α-ZrW2O8, O vacancy (V_{O}), 4a position with (x, y, z) = (0.48, 0.48, 0.48) | r2SCAN with HSE06 band edges (remark: further charges may be stable) | zero-phonon line energy E_ZPL for capture of a hole by the defect with charge +1: 3.32 eV | Franck–Condon shift for hole capture at charge +1: 1.18 eV | avg. phonon energy (h⁺ capture at q = +1): 99 meV | lower limit on the Huang–Rhys factor for hole capture by a center of charge +1: 11.9 | classical nonradiative hole-trapping barrier (defect charge +1 before capture): 0.97 eV | luminescence band maximum for radiative capture of a hole by the defect with charge +1: 2.14 eV
SrC2O2N2 in R3c, No. 161, N vacancy (V_{N}), crystallographic site 18b, atomic coordinates (0.04, 0.13, 0.38) | r2SCAN with HSE06 band edges | zero-phonon line energy E_ZPL for capture of a hole by the defect with charge 0: 2.93 eV | Franck–Condon shift for hole capture at charge 0: 1.07 eV | avg. phonon energy (h⁺ capture at q = 0): 130 meV | classical nonradiative hole-trapping barrier (defect charge 0 before capture): 0.81 eV | luminescence band maximum for radiative capture of a hole by the defect with charge 0: 1.86 eV | luminescence band width at 300 K for capture of a hole by the defect with charge 0: 0.88 eV
La2Zr2O7 in C2/m, No. 12, La-on-Zr antisite (La_{Zr}) | r2SCAN with HSE06 band edges | 0–0 transition energy for electron capture starting from charge state 0: 4.17 eV | relaxation energy for electron capture in charge state 0: 1.47 eV | average phonon energy for electron capture in charge state 0: 54 meV | Huang–Rhys factor S (lower bound, electron capture, q = 0): 27.5 | classical electron capture barrier for charge state 0: 1.24 eV | peak emission energy Eem for electron capture at charge 0 (if radiative): 2.70 eV
rock-salt SrTe, substitutional Li impurity at the Sr site (Li_{Sr}) | r2SCAN+rVV10 with HSE06 band edges (remark: further charges may be stable) | 0–0 transition energy for electron capture starting from charge state 0: 2.14 eV | relaxation energy for electron capture in charge state 0: 0.28 eV | average phonon energy for electron capture in charge state 0: 18 meV | Huang–Rhys factor S (lower bound, electron capture, q = 0): 15.2 | classical electron capture barrier for charge state 0: 3.13 eV | peak emission energy Eem for electron capture at charge 0 (if radiative): 1.86 eV
SrGa2As2 in P2/m, No. 10, substitutional O impurity at the As site (O_{As}), Wyckoff 2n, x = 0.26, y = 0.5, z = 0.53 | r2SCAN with HSE06 band edges (remark: further charges may be stable) | 0–0 transition energy for electron capture starting from charge state 0: 0.41 eV | relaxation energy for electron capture in charge state 0: 0.21 eV | average phonon energy for electron capture in charge state 0: 19 meV | Huang–Rhys factor S (lower bound, electron capture, q = 0): 11.2 | classical electron capture barrier for charge state 0: 0.05 eV
BaSbO2Cl in Cmcm, Eu on Sb's site | r2SCAN with HSE06 band edges (remark: further charges may be stable) | zero-phonon line energy E_ZPL for capture of a hole by the defect with charge -1: 2.34 eV | Franck–Condon shift for hole capture at charge -1: 0.61 eV | avg. phonon energy (h⁺ capture at q = -1): 43 meV | lower limit on the Huang–Rhys factor for hole capture by a center of charge -1: 13.9 | classical nonradiative hole-trapping barrier (defect charge -1 before capture): 1.24 eV | luminescence band maximum for radiative capture of a hole by the defect with charge -1: 1.74 eV
CaMg3SiN4 in I41/a, No. 88, Si-on-Mg antisite (Si_{Mg}), 16f lattice site located at 0.03, 0.09, 0.56 | r2SCAN with HSE06 band edges (remark: further charges may be stable) | zero-phonon line energy E_ZPL for capture of a hole by the defect with charge +1: 3.20 eV | Franck–Condon shift for hole capture at charge +1: 0.96 eV | avg. phonon energy (h⁺ capture at q = +1): 59 meV | lower limit on the Huang–Rhys factor for hole capture by a center of charge +1: 16.1 | classical nonradiative hole-trapping barrier (defect charge +1 before capture): 1.32 eV | luminescence band maximum for radiative capture of a hole by the defect with charge +1: 2.24 eV
forsterite (Mg2SiO4), Mg vacancy (V_{Mg}), 4a position with (x, y, z) = (0, 0, 0) | r2SCAN with HSE06 band edges (remark: further charges may be stable) | 0–0 transition energy for electron capture starting from charge state -1: 3.85 eV | relaxation energy for electron capture in charge state -1: 1.32 eV | average phonon energy for electron capture in charge state -1: 80 meV | Huang–Rhys factor S (lower bound, electron capture, q = -1): 16.5 | classical electron capture barrier for charge state -1: 1.20 eV | peak emission energy Eem for electron capture at charge -1 (if radiative): 2.52 eV